{"compound": "Li2ScSbO", "space_group": "#123", "method": "r²SCAN", "energy above hull (E_hull) [meV/atom]": 61, "energy of cohesion [eV per atom]": 4.28, "electronic DOS g(EF) [per eV per atom]": 0.02, "γ_band [mJ/(mol K²)]": 0.25, "crystallographic density Dx [g/cm^3]": 4.37, "DFT+SOC formation energy [eV per atom]": -1.771}
{"compound": "InBiS2", "space_group": "R3m", "method": "GGA-PBEsol", "lowest zone-centre optic mode frequency (negative when imaginary) [cm^-1]": 48.25, "orientation-averaged linear thermal expansion coefficient αL(300 K) [ppm/°C]": 13.20, "Grüneisen γ(300 K)": 0.886, "isobaric heat capacity Cp at T = 300 K [J/(mol K)]": 97.48, "S(298.15 K) [J/(mol K)]": 177.08}
{"compound": "Y-Pt-Zn compound Y2Pt5Zn5", "space_group": "#47", "method": "r²SCAN", "energy above hull (E_hull) [meV/atom]": 32, "energy of cohesion [eV per atom]": 4.50, "electronic DOS g(EF) [per eV per atom]": 0.40, "γ_band [mJ/(mol K²)]": 11.4, "crystallographic density Dx [g/cm^3]": 11.94, "DFT+SOC formation energy [eV per atom]": -0.809}
{"compound": "Ca-La-Zn compound CaLa2Zn2", "space_group": "#63", "method": "r²SCAN", "energy above hull (E_hull) [meV/atom]": 50, "energy of cohesion [eV per atom]": 2.80, "electronic DOS g(EF) [per eV per atom]": 1.05, "γ_band [mJ/(mol K²)]": 12.35, "crystallographic density Dx [g/cm^3]": 5.30}
{"compound": "CaVCrB6", "space_group": "Imm2", "method": "PBEsol+DMFT", "coefficient of the T-linear term in the electronic heat capacity [mJ/(mol K²)]": 10.881}
{"compound": "La4Ni2Zn2BC", "space_group": "#139", "method": "PBEsol+DMFT", "coefficient of the T-linear term in the electronic heat capacity [mJ/(mol K²)]": 16.57}
{"compound": "Rh-Au-In compound Rh4AuIn5", "space_group": "#123", "method": "r²SCAN", "energy above hull (E_hull) [meV/atom]": 39, "energy of cohesion [eV per atom]": 4.15, "electronic DOS g(EF) [per eV per atom]": 0.34, "γ_band [mJ/(mol K²)]": 8.1, "crystallographic density Dx [g/cm^3]": 11.48, "DFT+SOC formation energy [eV per atom]": -0.430}
{"compound": "LaTiPt2Cu", "space_group": "I-4m2", "method": "r²SCAN", "energy above hull (E_hull) [meV/atom]": 106, "energy of cohesion [eV per atom]": 5.59, "electronic DOS g(EF) [per eV per atom]": 0.79, "γ_band [mJ/(mol K²)]": 9.25, "crystallographic density Dx [g/cm^3]": 11.01, "DFT+SOC formation energy [eV per atom]": -0.802}
{"compound": "magnesium mercury sulfide (MgHgS2)", "space_group": "#33", "method": "r²SCAN", "50 K vibrational entropy [J/(mol K)]": 27.2, "100 K vibrational entropy [J/(mol K)]": 56.0, "200 K vibrational entropy [J/(mol K)]": 104.0, "298 K vibrational entropy [J/(mol K)]": 138.4, "600 K vibrational entropy [J/(mol K)]": 204.8, "1000 K vibrational entropy [J/(mol K)]": 254.8}
{"compound": "Mg-Ag-Sn compound MgAg2Sn", "space_group": "#123", "method": "r²SCAN", "energy above hull (E_hull) [meV/atom]": 81, "energy of cohesion [eV per atom]": 2.72, "electronic DOS g(EF) [per eV per atom]": 0.32, "γ_band [mJ/(mol K²)]": 3.00, "crystallographic density Dx [g/cm^3]": 7.55, "DFT+SOC formation energy [eV per atom]": -0.041}
{"compound": "Co7O2(AsO6)(AsO4)", "space_group": "#74", "method": "r2SCAN+U", "50 K vibrational entropy [J/(mol K)]": 17, "100 K vibrational entropy [J/(mol K)]": 84, "200 K vibrational entropy [J/(mol K)]": 246, "298 K vibrational entropy [J/(mol K)]": 388, "600 K vibrational entropy [J/(mol K)]": 704, "1000 K vibrational entropy [J/(mol K)]": 958}
{"compound": "LaRhAsO(100)", "space_group": "#129", "system": "4.1 Å thick film", "method": "PBEsol+DMFT", "coefficient of the T-linear term in the electronic heat capacity [mJ/(mol K²)]": 16.912}